Calculations on Gd2CSe (space group P63mc) with PBE yield a total magnetic moment per atom of 0.00 μB per atom.